Simulation summary

CsCaI3 in P63/mmc by r²SCAN+rVV10 → magnetic moment per formula unit 0.00 μB
Pd$_6$TaCa in P4/mmm by DFT (r2SCAN) → net moment 0.00 μB/formula unit
Mn$_7$Si in Fm$\bar{3}$m by DFT (r2SCAN) (remark: another spin order may be lower) → net moment 24.91 μB/formula unit
Ba$_2$CO$_6$Te in Pm by DFT (r2SCAN) → total spin moment 0.00 μB per formula unit
PbO in R3m by r²SCAN+rVV10 → magnetic moment 0.00 μB/formula unit
La3IO8 in R-3m by DFT (PBE) → total magnetic moment per formula unit 0.00 μB
MoZnNaF$_6$ in P$\bar{3}$1c by r²SCAN+U → magnetic moment per formula unit 0.00 μB
inverse spinel TiMg$_2$O$_4$ in Imma by hybrid DFT (HSE06) → magnetic moment per formula unit 0.00 μB
Al$_3$CoNb$_2$ in P6$_3$/mmc by DFT (r2SCAN) → net magnetic moment per f.u. 0.00 μ_B
V3Os5Si in P-31m by DFT (r2SCAN) → magnetic moment per formula unit 0.00 μB
BaGeCl$_6$ in P6$_3$/m by r²SCAN+rVV10 → net moment per formula unit 0.00 μB
Ni$_3$CoRu$_2$ in P3m1 by DFT (r2SCAN) (remark: another spin order may be lower) → magnetic moment 4.10 μB/formula unit
PtFeLiO$_4$ in Imma by DFT (r2SCAN) → total magnetic moment 0.00 μB per formula unit
Ni$_2$PtCo$_2$ in C2/m by optB88-vdW → magnetic moment 4.99 μB/formula unit
Zn8ScGa15O32 in R-3m by r²SCANh → net moment 0.00 μB/formula unit
IrMn$_3$ in Pm$\bar{3}$m by rev-vdW-DF2 (remark: doubtful) → net magnetic moment 0.77 μB/formula unit
MgZr2SnO6 in P63/mcm by r²SCAN+rVV10 → net magnetic moment per f.u. 0.00 μ_B
NiCoMn$_2$P$_2$ in P2$_1$/m by DFT (PBEsol) (remark: another spin order may be lower) → net magnetic moment 5.07 μB per formula unit
AlNbPd$_2$ in Fm$\bar{3}$m by DFT (r2SCAN) → total spin moment per formula unit 0.00 μB
Al$_2$TiLaO$_6$ in I$\bar{4}$2m by DFT (PBEsol) (remark: another spin order may be lower) → magnetic moment 1.0 μB per formula unit
Au$_2$O$_5$S in Cmme by r²SCAN+rVV10 → net moment per formula unit 0.00 μB
Sr2CaLaIr in P4/mmm by DFT (r2SCAN) → magnetic moment 0.00 μB/formula unit
ZnCuSi$_2$O$_6$ in P3m1 by DFT (LDA) (remark: another spin order may be lower) → total magnetic moment per formula unit 1.00 μB
AgSeS$_8$ in C2 by DFT (PBE) → total spin moment 0.00 μB per formula unit
Ca2Cl3F in P42/mcm by r²SCAN+rVV10 → magnetic moment per formula unit 0.00 μB
PdLi$_2$O$_2$ in Immm by HSE06+D3 → magnetic moment 0.00 μB per formula unit
HgTl$_2$F$_6$ in R$\bar{3}$m by DFT (r2SCAN) → net magnetisation 0.00 μB per formula unit
VNb$_2$FeSe$_{10}$ in Pm by r²SCAN+rVV10 → net moment per formula unit 0.00 μB
ZnCaNCl in P6$_3$mc by DFT (r2SCAN) → total spin moment per formula unit 0.00 μB
GaZn$_2$SbN$_4$ in Pmn2$_1$ by DFT (r2SCAN) → total magnetic moment 0.00 μB per formula unit
C$_5$H$_{13}$Cl$_3$N$_2$Mn in P2$_1$ by PBEsol+SOC (remark: another spin order may be lower) → net moment per formula unit 5.00 μB
CdHgSe$_2$ in P$\bar{4}$m2 by r²SCAN+rVV10 → total spin moment 0.00 μB per formula unit